Simulation summary

formula & space group & theory & remark & result \\
\hline
hcp tantalum metal & - & EAM (force field) & doubtful: it relaxed to a cell whose proportions differ from the given one's by over 8% & unit cell volume 35.46 Å³; number of atoms in the cell 2 \\
RbTlZn2P2 (rubidium thallium zinc phosphide) & P-3m1 & PBEsol & - & conventional cell volume 144.3 Å³; number of atoms in the cell 6; volume per atom 24.05 Å³ \\
RbKSn2F6 & R3 & LDA & - & unit cell volume (hexagonal axes) 541.5 Å³; number of formula units Z 3 \\
C12H32N2Se9 & C2 & HSE06+D3(BJ) & - & unit-cell volume 1381 Å³; number of atoms in the cell 110 \\
SnGe (tin germanide) & P63/mmc & PET-MAD-S 1.6 (machine-learned potential) & doubtful: it relaxed to a cell whose proportions differ from the given one's by over 8% & volume of the unit cell 98.17 Å³; number of formula units Z 2 \\
VMo2 intermetallic & P-3m1 & r2SCAN & - & cell volume V 44.37 Å³; number of atoms in the cell 3; volume per atom 14.79 Å³ \\
Ga3AlSb4 (gallium aluminum antimonide) & P-43m & r2SCAN+rVV10 & - & cell volume V (8 atoms) 229.1 Å³ \\
ThGa2 intermetallic & P6/mmm & r2SCAN+rVV10 & - & cell volume V (Z = 1) 65.85 Å³ \\
Ba4SnSiTe8 & Pm & r2SCAN+rVV10 & - & unit cell volume 537.9 Å³; number of formula units Z 1 \\
HgZn11Mo12O48 & C2 & r2SCANh & - & volume of the unit cell 1585 Å³; number of formula units Z 2; volume per atom 11.01 Å³ \\
NbMo2Cr intermetallic & F-43m & r2SCAN & - & unit-cell volume (Z = 4) 244.0 Å³ \\
C13H14ClNO2S2 & P21 & r2SCAN+rVV10 & - & unit cell volume 712.1 Å³; number of formula units Z 2 \\
NiAs-type PtSb & - & PBE & - & unit cell volume (4 atoms) 85.67 Å³ \\
CaBiO3 & R-3 & PBEsol+D3 & - & unit cell volume (hexagonal axes, Z = 6) 458.6 Å³ \\
AuIrS2 (gold iridium sulfide) & R-3m & PBEsol & - & unit cell volume (hexagonal axes) 226.6 Å³; number of formula units Z 3; volume per atom 18.88 Å³ \\
SrAgAuGe2 (strontium silver gold germanide) & I-4m2 & optPBE-vdW & - & unit cell volume 223.2 Å³; number of formula units Z 2 \\
PbZrO2Se & P4/mmm & PET-OMat-S (machine-learned potential) & - & volume of the unit cell (Z = 1) 96.69 Å³; volume per atom 19.34 Å³ \\
mercury(II) amidochloride & Pmma & rev-vdW-DF2 & - & unit cell volume (10 atoms) 152.3 Å³ \\
kalininite (zinc thiochromite) & - & r2SCANh & - & cell volume V 1001 Å³; number of atoms in the cell 56 \\
Ni2Be intermetallic & I4/mmm & PBE & - & unit cell volume 57.24 Å³; number of formula units Z 2 \\
TaMoS2Te2 & P3m1 & PBE+D3(BJ) & - & unit cell volume 126.7 Å³; number of formula units Z 1; volume per atom 21.11 Å³ \\
AgCu2Sn & F-43m & optB88-vdW & - & unit cell volume (Z = 4) 267.0 Å³; volume per atom 16.69 Å³ \\
calcium metagermanate & C2/c & PBEsol & - & cell volume V (40 atoms) 533.4 Å³; volume per atom 13.33 Å³ \\
Co2Fe4TeSe5 & P-6m2 & r2SCAN & - & conventional cell volume 209.6 Å³; number of formula units Z 1 \\